DFT results

compound & space group & theory & remark & result \\
\hline
Nb₂RuTi₃ & P6₃/mmc & PBEsol & - & density 7.322 g/cm³; mean distance to the nearest neighbour 2.634 Å; lattice constant a 5.374 Å; lattice constant c 7.807 Å; mean distance from the Ti site to its 12 nearest neighbours 2.813 Å \\
Ba₆Mg₂In & Fmmm & r2SCAN & - & density 3.67 g/cm³ \\
PtWSe₄ & P312 & rev-vdW-DF2 & - & density 8.66 g/cm³ \\
(CO₂)(TeF₆) & Cmmm & r2SCAN+rVV10 & - & density 3.41 g/cm³; energy above competing phases 9 meV/atom; cohesive energy 4.08 eV/atom \\
a-Ge₄₈Se₂₃Te₂₉ & - & r2SCAN+rVV10 & a learned potential made the glass & density 5.23 g/cm³ \\
Li6MgSn2 & Pnnm & r2SCAN & - & density 3.13 g/cm³; energy above competing phases 38 meV/atom; cohesive energy 2.34 eV/atom; states at Fermi level 0.11 per eV per atom \\
Sr2Mg3S5 & Pmn21 & r2SCAN & - & density 2.75 g/cm³; energy above competing phases 34 meV/atom; cohesive energy 4.31 eV/atom \\
NbMo₂Ge₂ & P4/mbm & r2SCAN & - & density 9.08 g/cm³; energy above competing phases 205 meV/atom; cohesive energy 5.17 eV/atom; states at Fermi level 0.69 per eV per atom \\